Computed values

When Sn2SeTe [Pmmn] (on the lattice of Pb2SeTe) is calculated with LDA, the density of states within about 0.2 eV of the Fermi level is 0.110 states/eV per atom.
When TlGaCl₅ [#2] is calculated with r2SCAN+rVV10, the energy above hull is 30 meV/atom, the cohesive energy is 2.94 eV/atom, the density is 3.65 g/cm³ and the formation energy with spin-orbit coupling is -1.211 eV/atom.
When Ruddlesden-Popper Sr₂CoO₄ is calculated with r2SCAN+U, the bulk modulus is 119 GPa.
We ran r2SCAN on the (100) facet of Ba₃WO₆ (tribarium tungstate) [#225] (remark: perhaps lowered by a distortion) and found that its surface energy is 0.48 J/m2.
We ran r2SCAN on FeCuAl2 [P4/mmm] and found that its interband ε2 (0.5 eV) is 41, its interband ε2 (0.75 eV) is 22, its interband ε2 (1 eV) is 19, its interband ε2 (1.25 eV) is 33, its interband ε2 (1.5 eV) is 33 and its interband ε2 (2 eV) is 17.
We ran r2SCAN on LaAu2Zn6 [P4/mmm] and found that its wavelength (dip in reflectance) is 700 nm and its reflectance (dip in reflectance) is 60 %.
When Kr (krypton) [#223] is calculated with HSE06+BSE, the binding energy of the lowest direct exciton is 2.038 eV, the energy of the lowest bright exciton is 6.409 eV and the refractive index at 589 nm with excitons is 1.435. Experimentally, Kr (fcc, Fm-3m) has an exciton binding energy of 1.53 eV (Wannier series Rydberg, fitted for n >= 2). Experimentally, Kr (solid, Fm-3m) has a refractive index of 1.346 (at 546.1 nm, solid at the triple point).
We ran PBEsol on KLaPo₂ [#194] and found that its elastic Debye temperature is 141.0 K.